Simulation summary

Al₃GdLa₂Te₆ (space group P1) / DFT-PBEsol / formation energy per atom -1.05 eV atom⁻¹
UBi₂Ag₂S₆ (space group C2/m) / r²SCAN+rVV10 / formation energy per atom -0.70 eV atom⁻¹
AgZr₄Hf (space group P4/mmm) / DFT-r2SCAN / formation energy per atom 0.00 eV atom⁻¹
GaFe₃Ge₂ (space group P6/mmm) / DFT-r2SCAN / formation energy per atom -0.08 eV atom⁻¹
NbLa₂Ba₂As₅ (space group Pmc2₁) / DFT-r2SCAN / formation energy per atom -1.39 eV atom⁻¹
ZrV3C4 (space group Pm-3m) / WC / formation energy per atom -0.44 eV atom⁻¹
NiPt₂Co (space group I4/mmm) / PET-OMat-S (machine-learned potential) / formation energy per atom -0.10 eV atom⁻¹
AlCl₅ (space group Cm) / r²SCAN+rVV10 / formation energy per atom -1.19 eV atom⁻¹
Ti₃Hf₃Te₄Se₂ (space group R32), 1/1 SL / PET-MAD-S 1.6 (machine-learned potential) / formation energy per atom -0.88 eV atom⁻¹
WBi₆O₁₂ (space group R3̄) / r²SCAN+rVV10 / formation energy per atom -1.59 eV atom⁻¹
In₃Ba₉O₂ (space group P3̄m1) / DFT-r2SCAN / formation energy per atom -1.07 eV atom⁻¹
Li4GdTcO6 (space group C2) / DFT-r2SCAN / formation energy per atom -2.30 eV atom⁻¹
Ru₆TiGe₆ (space group P6/mmm) / PET-OMat-S (machine-learned potential) / formation energy per atom -0.13 eV atom⁻¹
WMoTi₄C₄ (space group Pm) / TM / formation energy per atom -0.71 eV atom⁻¹
SnRu₃Hf₃As₂ (space group P6̄2m) / DFT-r2SCAN / formation energy per atom -0.74 eV atom⁻¹
InLuK₂O₄ (space group P2/m) / DFT-PBEsol / formation energy per atom -2.21 eV atom⁻¹
Ce₂PbRb₃S₆ (space group C2/m) / r²SCAN+rVV10 / formation energy per atom -1.76 eV atom⁻¹
AuBa₂S (space group Pmmn) / r²SCAN+rVV10 / formation energy per atom -1.50 eV atom⁻¹
In₁₃K₃As₁₀ (space group R3m) / r²SCAN+rVV10 / formation energy per atom -0.33 eV atom⁻¹
Pt₂YLa (space group Amm2) / optB88-vdW / formation energy per atom -1.25 eV atom⁻¹
NbRh3 (space group Pm-3m) / optB86b-vdW / formation energy per atom -0.54 eV atom⁻¹
AgCuC₈P₆ (space group Cm) / DFT (LDA) (remark: doubtful: it includes the strain energy of another functional's geometry) / formation energy per atom 1.18 eV atom⁻¹
In3Ga2As3Sb2 (space group Imm2) / DFT-r2SCAN / formation energy per atom -0.29 eV atom⁻¹
NbBaSbO₆ (space group P3̄1c) / DFT-r2SCAN / formation energy per atom -2.55 eV atom⁻¹